Calculations on KSrTa2O6 (P4/mmm) with DFT (PBE) yield a cell volume V (Z = 1) of 132.0 Å³. With r²SCAN+rVV10, we obtain for intermetallic NiAgBi2 (P-3m1, #164) a cell volume V (4 atoms) of 88.60 Å³. With DFT (r2SCAN), we obtain for intermetallic SrMg6In2 (P4/mmm, #123) a cell volume V (9 atoms) of 232.1 Å³. Calculations on Ni3CuSi2 (P6/mmm) with DFT (LDA) yield a cell volume V (6 atoms) of 73.55 Å³. Calculations on ScInBiO2 (scandium indium bismuth oxide) (I4mm, #107) with DFT (r2SCAN) yield a cell volume V of 182.8 Å³, a number of atoms in the cell of 10 and a volume per atom of 18.28 Å³. With DFT (LDA), we obtain for GaInN2 (gallium indium nitride) (P3m1, #156) a cell volume V of 52.85 Å³ and a number of formula units Z of 1. Calculations on Sr6ScGa(BO3)6 (R-3) with hybrid DFT (HSE06) yield a cell volume V (hexagonal axes) of 1147 Å³ and a number of formula units Z of 3. With hybrid DFT (HSE06), we obtain for beryllium phosphorus nitride (I-42d, #122) a cell volume V (Z = 4) of 236.6 Å³.